With r²SCAN, we obtain for Ni2AgSn4 (R-3m) a cell volume V (hexagonal axes, Z = 3) of 417.2 Å³ and a volume per atom of 19.87 Å³. With LDA, we obtain for GeBiSb3S7 (P3m1) a cell volume V (12 atoms) of 268.3 Å³ and a volume per atom of 22.36 Å³. With r²SCAN, we obtain for hexagonal Be8BCl3F16 (P6/m, #175) a cell volume of 935.8 Å³ and a number of atoms in the cell of 56. With PBE, we obtain for hexagonal ReMn2 intermetallic (P63/mmc, #194) a volume of the conventional unit cell of 143.4 Å³ and a number of formula units Z of 4. With r²SCAN, we obtain for monoclinic Ti4Ta2In3C3 (titanium tantalum indium carbide) (C2/c, #15) a unit cell volume of 728.6 Å³ and a number of formula units Z of 4. With r²SCAN, we obtain for cubic K3BiCl6 (potassium bismuth chloride) (Fm-3m, #225) a cell volume V (40 atoms) of 1417 Å³. Calculations on monoclinic PtAu3 intermetallic (C2/m, #12) with HSE06 yield a cell volume V (8 atoms) of 135.2 Å³ and a volume per atom of 16.90 Å³. With HSEsol, we obtain for φ-AgIn2 (I4/mcm, #140) a unit cell volume of 259.6 Å³ and a number of atoms in the cell of 12. With PBE, we obtain for orthorhombic Ni2GaAs (nickel gallium arsenide) (Pmc21, #26) a conventional cell volume of 110.7 Å³ and a number of formula units Z of 2. Calculations on cubic CaTl3 intermetallic (Pm-3m, #221) with PBEsol yield a unit cell volume (4 atoms) of 107.5 Å³. Calculations on trigonal Cu6In3Sc2GaO12 (P-31m, #162) with PBEsol yield a unit-cell volume of 308.8 Å³ and a number of atoms in the cell of 24. Calculations on trigonal Ca2NH (P-3m1, #164) with LAK yield a unit cell volume of 66.35 Å³ and a number of formula units Z of 1. With r²SCAN, we obtain for Re4B5 (P63/mmc) a volume of the unit cell (Z = 2) of 181.3 Å³ and a volume per atom of 10.07 Å³. With SevenNet-l3i5 (machine-learned potential), we obtain for orthorhombic RhPt3 intermetallic (Pmmm, #47) a unit cell volume (4 atoms) of 61.33 Å³. Calculations on orthorhombic Hf3TiIr6 intermetallic (Amm2, #38) with r²SCAN yield a cell volume V (20 atoms) of 329.2 Å³. With r²SCANh, we obtain for KAuO2 (Cmce) a conventional cell volume of 522.6 Å³ and a number of atoms in the cell of 32. With SevenNet-0 (machine-learned potential), we obtain for HfSn2GeO8 (Immm) a unit cell volume of 287.1 Å³ and a number of formula units Z of 2. With r²SCAN, we obtain for hexagonal BiTaS2 (bismuth tantalum sulfide) (P63/mmc, #194) a cell volume of 173.9 Å³, a number of atoms in the cell of 8 and a volume per atom of 21.74 Å³. Calculations on tetragonal MnAs2O4 (P42/mbc, #135) with r²SCAN+U yield a cell volume of 425.0 Å³ and a number of formula units Z of 4. With r²SCAN, we obtain for A15 Mo3Ga (Pm-3n) a conventional cell volume of 120.5 Å³ and a number of formula units Z of 2. With r²SCAN, we obtain for tetragonal PbBe35(CN2)36 (I-42m, #121) a unit cell volume of 2791 Å³, a number of atoms in the cell of 288 and a volume per atom of 9.690 Å³. With r²SCAN+rVV10, we obtain for monoclinic Ag2HgGeTe2S2 (C2, #5) a conventional cell volume (Z = 2) of 423.0 Å³. With r²SCAN+rVV10, we obtain for orthorhombic Mn3CoP3 (manganese cobalt phosphide) (Cmc21, #36) a unit cell volume (Z = 4) of 369.3 Å³. Calculations on hexagonal Ag3Al intermetallic (P-6m2, #187) with EAM (force field) yield a unit cell volume (Z = 1) of 68.16 Å³.